Calculated properties

Compound	Symmetry	Functional	Result
ScRhAl₅	No. 123	r2SCAN meta-GGA	conventional cell volume (Z = 1) 118.0 Å³
HfVBi	No. 139	PET-OMat-S (machine-learned potential)	unit cell volume 261.8 Å³; number of atoms in the cell 12; volume per atom 21.81 Å³
cesium strontium chloride (CsSrCl₃)	No. 127	PBEsol+D4+SOC	volume of the unit cell (10 atoms) 336.2 Å³
Y4P2O3	P-6m2	DFT (PBE)	conventional cell volume (Z = 1) 165.8 Å³
cadmium germanium diphosphide chalcopyrite	-	r2SCAN+rVV10	volume of the conventional unit cell 355.5 Å³; number of atoms in the cell 16
Sc₂CuSi	No. 38	r2SCAN+rVV10	unit-cell volume 145.0 Å³; number of formula units Z 2
In₆As₅P	No. 8	PET-OMat-S (machine-learned potential)	conventional cell volume (Z = 2) 698.7 Å³
Cs₂TaCl₄I₂	No. 139	r2SCAN+SOC	cell volume V (18 atoms) 647.3 Å³